Computed values

r2SCAN predicts that tetragonal NiCu5Ga2 in #123 has a mean Bader basin volume (Ni) of 12.0 Å³, a mean Bader basin volume (Cu) of 11.7 Å³ and a mean Bader basin volume (Ga) of 12.4 Å³.

r2SCAN gives tetragonal Sr2PdGa4Ge3 in #115 a mean Bader basin volume (Sr) of 19.3 Å³, a mean Bader basin volume (Pd) of 23.7 Å³, a mean Bader basin volume (Ga) of 18.9 Å³ and a mean Bader basin volume (Ge) of 24.4 Å³.

r2SCAN predicts that Sr8Au2In in C2/m has a mean Bader basin volume (Sr) of 29.2 Å³, a mean Bader basin volume (Au) of 61.9 Å³ and a mean Bader basin volume (In) of 79.0 Å³.

r2SCAN predicts that cubic ScMgPtAu in #216 has a mean Bader basin volume (Sc) of 10.2 Å³, a mean Bader basin volume (Mg) of 5.6 Å³, a mean Bader basin volume (Pt) of 27.9 Å³ and a mean Bader basin volume (Au) of 26.4 Å³.

r2SCAN+rVV10 predicts that rhombohedral Rb3Au3Bi2 in #166 has a mean Bader basin volume (Rb) of 28.8 Å³, a mean Bader basin volume (Au) of 30.4 Å³ and a mean Bader basin volume (Bi) of 43.4 Å³.

r2SCAN+rVV10 gives orthorhombic BaZnMnSe3 in #63 a mean Bader basin volume (Ba) of 26.6 Å³, a mean Bader basin volume (Zn) of 13.0 Å³, a mean Bader basin volume (Mn) of 12.9 Å³ and a mean Bader basin volume (Se) of 31.7 Å³.

r2SCAN gives monoclinic Zr6C3ON2 in #12 a mean Bader basin volume (Zr) of 11.7 Å³, a mean Bader basin volume (C) of 14.2 Å³, a mean Bader basin volume (O) of 12.2 Å³ and a mean Bader basin volume (N) of 13.2 Å³.

r2SCAN predicts that rhombohedral Fe3Rh3Si2 in #160 has a mean Bader basin volume (Fe) of 10.2 Å³, a mean Bader basin volume (Rh) of 15.6 Å³ and a mean Bader basin volume (Si) of 11.6 Å³.

r2SCAN+rVV10 predicts that Tl2GeOS2 in P-1 has a mean Bader basin volume (Tl) of 29.9 Å³, a mean Bader basin volume (Ge) of 10.6 Å³, a mean Bader basin volume (O) of 16.0 Å³ and a mean Bader basin volume (S) of 29.2 Å³.

r2SCAN+U+rVV10 gives K3MgMn2Cl9 in P-3m1 a mean Bader basin volume (K) of 22.5 Å³, a mean Bader basin volume (Mg) of 5.3 Å³, a mean Bader basin volume (Mn) of 10.7 Å³ and a mean Bader basin volume (Cl) of 30.6 Å³.

r2SCAN+rVV10 gives K2H4TeO6 in C2/c a mean Bader basin volume (K) of 20.5 Å³, a mean Bader basin volume (H) of 1.6 Å³, a mean Bader basin volume (Te) of 8.7 Å³ and a mean Bader basin volume (O) of 17.1 Å³.

r2SCAN gives Ti2Pt4Zn3 in C2/m a mean Bader basin volume (Ti) of 9.3 Å³, a mean Bader basin volume (Pt) of 19.7 Å³ and a mean Bader basin volume (Zn) of 11.6 Å³.

r2SCAN gives rhombohedral Y2Co5Ni12 in #166 a mean Bader basin volume (Y) of 14.0 Å³, a mean Bader basin volume (Co) of 11.3 Å³ and a mean Bader basin volume (Ni) of 12.6 Å³.

r2SCAN+rVV10 predicts that monoclinic RbY5Se8 in #12 has a mean Bader basin volume (Rb) of 33.1 Å³, a mean Bader basin volume (Y) of 15.3 Å³ and a mean Bader basin volume (Se) of 38.6 Å³.

r2SCAN gives tetragonal Sr2Pt3InSi4 in #115 a mean Bader basin volume (Sr) of 17.1 Å³, a mean Bader basin volume (Pt) of 25.6 Å³, a mean Bader basin volume (In) of 19.1 Å³ and a mean Bader basin volume (Si) of 15.4 Å³.

r2SCAN+rVV10 predicts that Ca3GdSb3 in Cc has a mean Bader basin volume (Ca) of 15.2 Å³, a mean Bader basin volume (Gd) of 20.3 Å³ and a mean Bader basin volume (Sb) of 47.2 Å³.

r2SCAN gives monoclinic Cs3AlO3 in #14 a mean Bader basin volume (Cs) of 35.1 Å³, a mean Bader basin volume (Al) of 3.6 Å³ and a mean Bader basin volume (O) of 18.9 Å³.

r2SCAN gives tetragonal Pd5Cu2Au in #139 a mean Bader basin volume (Pd) of 15.2 Å³, a mean Bader basin volume (Cu) of 11.1 Å³ and a mean Bader basin volume (Au) of 17.1 Å³.

r2SCAN gives tetragonal Co3CrN4 in #121 a mean Bader basin volume (Co) of 9.4 Å³, a mean Bader basin volume (Cr) of 8.0 Å³ and a mean Bader basin volume (N) of 10.9 Å³.

r2SCAN gives orthorhombic Na3Pt9B5 in #63 a mean Bader basin volume (Na) of 8.6 Å³, a mean Bader basin volume (Pt) of 20.3 Å³ and a mean Bader basin volume (B) of 6.5 Å³.

r2SCAN gives tetragonal PdAu5Bi4 in #79 a mean Bader basin volume (Pd) of 17.5 Å³, a mean Bader basin volume (Au) of 22.8 Å³ and a mean Bader basin volume (Bi) of 24.4 Å³.

r2SCAN predicts that tetragonal Cu4AgZn8 in #139 has a mean Bader basin volume (Cu) of 12.7 Å³, a mean Bader basin volume (Ag) of 18.6 Å³ and a mean Bader basin volume (Zn) of 13.6 Å³.

r2SCAN gives monoclinic Fe4ZnC in #15 a mean Bader basin volume (Fe) of 11.1 Å³, a mean Bader basin volume (Zn) of 12.9 Å³ and a mean Bader basin volume (C) of 8.8 Å³.

r2SCAN gives Ca2Rh5Ga2Si in P4/mbm a mean Bader basin volume (Ca) of 12.3 Å³, a mean Bader basin volume (Rh) of 19.6 Å³, a mean Bader basin volume (Ga) of 12.6 Å³ and a mean Bader basin volume (Si) of 11.9 Å³.